[r2SCAN+rVV10] BaMgGeS4 (space group P21/m, No. 11): average QTAIM atomic volume of Ba = 26.8 Å3, average QTAIM atomic volume of Mg = 6.3 Å3, average QTAIM atomic volume of Ge = 12.2 Å3, average QTAIM atomic volume of S = 30.8 Å3
[r2SCAN+U] AlWO4 (space group Cmmm, No. 65): vibrational free energy at 50 K = 80 meV atom⁻¹, vibrational free energy at 100 K = 79 meV atom⁻¹, vibrational free energy at 200 K = 73 meV atom⁻¹, vibrational free energy at 298 K = 60 meV atom⁻¹, vibrational free energy at 600 K = -11 meV atom⁻¹, vibrational free energy at 1000 K = -160 meV atom⁻¹
[r2SCAN + SOC] Ca3GeO (space group Pnma, No. 62) (remark: The undoped crystal's own electrons and holes change the coefficient by 10 μV/K or more up to 10¹⁸ per cm³ at 600 K and up to 10¹⁹ at 900 K, and the second set's often at heavier doping and lower temperature too. Those values hang on the gap, and on giving electrons and holes the same relaxation time. r2SCAN usually makes a gap too narrow. HSE06 gives these bands a gap of 0.65 eV): intrinsic Seebeck coefficient at 900 K = 31 uV/K
[r2SCAN+rVV10] Ba4GeI4 (space group C2/m, No. 12), calculated at 300 K: frequency at 50% cumulative lattice thermal conductivity = 21 cm^-1, frequency at 90% cumulative lattice thermal conductivity = 76 cm^-1